DFT results

r²SCAN gives Sr2FeNbO6 (P4/mmm) (remark: other calculations of this phase find no net moment) a total spin moment of 4.75 μB per formula unit. r²SCAN predicts that LiRuBi₂O₆ (R3) (remark: not the ground state) has a total spin moment of 3.0 μB per formula unit. r²SCAN predicts that Hg₂GeS₄ (P-42m) has a total spin moment of 0.00 μB per formula unit. r2SCAN+rVV10 gives HgBeTe₂ (Pmc2₁) a total spin moment of 0.00 μB per formula unit. HSE06 predicts that defect chalcopyrite manganese thiogallate (remark: other calculations of this phase find no net moment) has a total spin moment of 5.00 μB per formula unit. r²SCAN gives Ti₆Cd₂C (Fm-3m) (remark: another spin order may be lower) a total spin moment of 3.32 μB per formula unit. r2SCAN+rVV10 predicts that Ag₂MnSe₃S (P2₁/c) (remark: the magnetic order is undecided) has a total spin moment of 3.02 μB per formula unit. PBEsol gives B2 TiCo (Pm-3m) a total spin moment of 0.70 μB per formula unit. r2SCAN+rVV10 gives Cu2Hg2SnSe5 (P1) a total spin moment of 0.00 μB per formula unit. r²SCAN predicts that YMgHg₂ (Fm-3m) has a total spin moment of 0.00 μB per formula unit. PBEsol predicts that Sc₅Ir₃ (P6₃/mcm) has a total spin moment of 0.00 μB per formula unit. r2SCAN+rVV10 gives Nb2MoO6 (P42/mnm) a total spin moment of 0.00 μB per formula unit. r2SCAN+U gives SrMn2CrF8 (Cmmm) a total spin moment of 0.00 μB per formula unit. PBEsol+SOC predicts that TaVMoCu (F-43m) has a total spin moment of 0.42 μB per formula unit. r²SCAN gives Sr₃Co₂Ni₄P₆ (Immm) a total spin moment of 0.00 μB per formula unit. r²SCAN predicts that CdFe2S4 (I-4) has a total spin moment of 0.00 μB per formula unit. PBEsol+U gives AgMnAlTe₃ (Cm) (remark: not the ground state) a total spin moment of 5.00 μB per formula unit. HSEsol gives ScIn₃Al₈Sb₁₂ (P1) a total spin moment of 0.00 μB per formula unit. r²SCAN predicts that KAg₂Cu₃S₃ (Cmcm) has a total spin moment of 0.00 μB per formula unit. r2SCAN+U predicts that NdAg₇Mn₇InF₄₈ (P1) (remark: 4f moments left out; the magnetic order is undecided) has a total spin moment of 14.00 μB per formula unit. r²SCAN predicts that CaLaPt₈B₂ (P6/mmm) has a total spin moment of 0.00 μB per formula unit. HSE06 predicts that UPtGa₅ (P4/mmm) (remark: doubtful; other calculations of this phase find no net moment) has a total spin moment of 2.03 μB per formula unit. r²SCAN predicts that hexagonal Nb₅Ge₃ has a total spin moment of 0.00 μB per formula unit. LDA+U gives MnGeBr₄ (C2/m) (remark: other calculations of this phase find no net moment) a total spin moment of 5.00 μB per formula unit.